{"formula": "Al2Rh2Sr", "sg": "No. 129", "xc": "r²SCAN", "unit cell volume [Å³]": 190.3, "number of atoms in the cell": 10, "volume per atom [Å³]": 19.03}
{"formula": "SnInTlHgBr4", "sg": "No. 8", "xc": "HSEsol", "cell volume [Å³]": 509.2, "number of atoms in the cell": 16}
{"formula": "AuMoTi3", "sg": "No. 63", "xc": "r²SCAN", "unit cell volume [Å³]": 322.0, "number of atoms in the cell": 20}
{"formula": "TiCoBi", "sg": "F-43m", "xc": "PET-OMAD-S (machine-learned potential)", "conventional cell volume [Å³]": 210.5, "number of formula units Z": 4}
{"formula": "AlIn5P3As3", "sg": "Cm", "xc": "r²SCAN", "unit-cell volume (24 atoms) [Å³]": 626.1, "volume per atom [Å³]": 26.09}
{"formula": "SnHfBaTe5", "sg": "No. 1", "xc": "r²SCAN", "unit cell volume [Å³]": 2622, "number of formula units Z": 9}
{"formula": "Au2PbP2", "sg": "Cmcm", "xc": "r²SCAN", "unit cell volume (20 atoms) [Å³]": 423.0, "volume per atom [Å³]": 21.15}
{"formula": "In2AuTi", "sg": "No. 123", "xc": "MS-PBEl", "unit-cell volume [Å³]": 76.18, "number of formula units Z": 1, "volume per atom [Å³]": 19.04}
{"formula": "PtCu15", "sg": "P-6m2", "xc": "PET-OMAD-S (machine-learned potential)", "unit cell volume [Å³]": 186.0, "number of formula units Z": 1, "volume per atom [Å³]": 11.63}
{"formula": "HgMgTe2", "sg": "No. 160", "xc": "PET-OMAD-S (machine-learned potential)", "unit-cell volume (hexagonal axes) [Å³]": 407.4, "number of atoms in the cell": 12}
{"formula": "Ta2O5", "sg": "No. 59", "xc": "r²SCAN", "unit-cell volume (14 atoms) [Å³]": 193.5}
{"formula": "Pt2Cu5", "sg": "C2/m", "xc": "r²SCAN", "unit-cell volume (14 atoms) [Å³]": 177.4, "volume per atom [Å³]": 12.67}
{"formula": "CaCl2·H2O", "sg": "Pnma", "xc": "r²SCAN+rVV10", "cell volume [Å³]": 358.1, "number of formula units Z": 4, "volume per atom [Å³]": 14.92}
{"formula": "Zr3HfI8", "sg": "No. 160", "xc": "rVV10", "unit-cell volume (hexagonal axes) [Å³]": 1129, "number of formula units Z": 3}
{"formula": "CuSr3Ge2", "sg": "No. 62", "xc": "r²SCAN", "cell volume [Å³]": 696.7, "number of atoms in the cell": 24, "volume per atom [Å³]": 29.03}
{"formula": "RuCoW", "sg": "No. 44", "xc": "r²SCAN", "unit cell volume [Å³]": 81.47, "number of formula units Z": 2}
{"formula": "Ag2NaCl3", "sg": "No. 139", "xc": "HSE06", "unit cell volume [Å³]": 265.9, "number of formula units Z": 2}
{"formula": "Ni2WTiSi2", "sg": "No. 11", "xc": "PBEsol", "conventional cell volume (12 atoms) [Å³]": 151.2}
{"formula": "MnLaPN", "sg": "No. 129", "xc": "r²SCAN", "volume of the unit cell (8 atoms) [Å³]": 119.8}
{"formula": "Pt3Zr2S2Se8", "sg": "No. 164", "xc": "GFN1-xTB (tight binding)", "remark": "doubtful: it relaxed to a cell whose proportions differ from the given one's by over 8%", "unit cell volume [Å³]": 300.3, "number of formula units Z": 1}
{"formula": "Zn2Ge2P3Sb", "sg": "C2", "xc": "r²SCAN", "volume of the conventional unit cell [Å³]": 348.8, "number of atoms in the cell": 16}
{"formula": "AuAg3O4", "sg": "No. 2", "xc": "MACE-MPA-0 (machine-learned potential)", "cell volume V [Å³]": 124.6, "number of formula units Z": 1}
{"formula": "Ca4SbAsO", "sg": "No. 129", "xc": "r²SCAN+rVV10", "unit-cell volume [Å³]": 334.0, "number of atoms in the cell": 14, "volume per atom [Å³]": 23.86}
{"formula": "Al3InAs2Sb2", "sg": "No. 8", "xc": "N12", "cell volume V [Å³]": 426.8, "number of formula units Z": 2}
{"formula": "TiHfO4", "sg": "No. 11", "xc": "r²SCAN", "cell volume V (12 atoms) [Å³]": 222.1, "volume per atom [Å³]": 18.51}
{"formula": "SbGaCl6", "sg": "C2", "xc": "PET-MAD-S 1.6+D3(BJ) (machine-learned potential)", "conventional cell volume (Z = 2) [Å³]": 418.4}
{"formula": "Sn6AuNi", "sg": "No. 12", "xc": "LDA", "cell volume V (Z = 4) [Å³]": 799.7}
{"formula": "CuSbSe2", "sg": "No. 11", "xc": "PBE+D3(BJ)", "unit cell volume (Z = 2) [Å³]": 180.5, "volume per atom [Å³]": 22.57}
{"formula": "NaBa4Bi3O", "sg": "I4/mcm", "xc": "PBEsol", "unit-cell volume (Z = 4) [Å³]": 1286}
{"formula": "WTiMg3N5", "sg": "No. 8", "xc": "r²SCAN", "unit cell volume [Å³]": 198.6, "number of atoms in the cell": 20}
{"formula": "GaWCN", "sg": "P3m1", "xc": "PET-OMat-S (machine-learned potential)", "conventional cell volume [Å³]": 49.82, "number of formula units Z": 1}
{"formula": "La2SbTe", "sg": "No. 67", "xc": "PBEsol", "conventional cell volume [Å³]": 1061, "number of atoms in the cell": 32}